DFT results

## hafnium copper germanide (Hf2CuGe4) (Cmcm, no. 63), conduction electrons
r2SCAN + SOC results
remark: The undoped crystal's own electrons and holes change the coefficient by 10 μV/K or more up to 10²⁰ per cm³ at 300 K, up to 10²¹ at 600 K and up to 10²¹ at 900 K, and the second set's often at heavier doping and lower temperature too. Those values, of which some even have their sign reversed, hang on the overlap, and on giving electrons and holes the same relaxation time
S at carrier concentration 1e+21 cm⁻³ and T = 600 K: 11 μV K⁻¹

## Sr5As2P6 (C2/m), holes
r2SCAN + SOC results
remark: The undoped crystal's own electrons and holes change the coefficient by 10 μV/K or more up to 10¹⁸ per cm³ at 900 K, and the second set's often at heavier doping and lower temperature too. Those values hang on the gap, and on giving electrons and holes the same relaxation time. r2SCAN usually makes a gap too narrow. HSE06 gives these bands a gap of 1.70 eV
S at carrier concentration 1e+18 cm⁻³ and T = 600 K: 649 μV K⁻¹
S at carrier concentration 1e+19 cm⁻³ and T = 600 K: 452 μV K⁻¹
S at carrier concentration 1e+20 cm⁻³ and T = 600 K: 260 μV K⁻¹
S at carrier concentration 1e+21 cm⁻³ and T = 600 K: 108 μV K⁻¹